DFT results

Within DFT (r2SCAN), In3Ga3Sb2As3P (Cm) is found to have a cell volume V (Z = 2) of 648.0 Å³ and a volume per atom of 27.00 Å³. Within DFT (PBE), CoNiSi4 (P4/mmm) is found to have a cell volume V (6 atoms) of 78.00 Å³. barium magnesium fluoride (Cmc21) was studied in DFT (r2SCAN), where its cell volume V equals 347.5 Å³, its number of atoms in the cell equals 24 and its volume per atom equals 14.48 Å³. Within DFT (r2SCAN), Ca4HfAs4 (C2/m) is found to have a cell volume V (Z = 4) of 923.8 Å³. Within DFT (r2SCAN), CSi4 (C2/m) is found to have a cell volume V of 313.6 Å³ and a number of atoms in the cell of 20. Ge3Sn3N8 (Pm) was studied in DFT (PBEsol), where its cell volume V equals 196.8 Å³ and its number of atoms in the cell equals 14. Mg2La4IrRh5Ga8 (Fmm2) was studied in DFT (r2SCAN), where its cell volume V (Z = 4) equals 1566 Å³. copper was studied in DFT (r2SCAN), where its cell volume V (4 atoms) equals 46.01 Å³.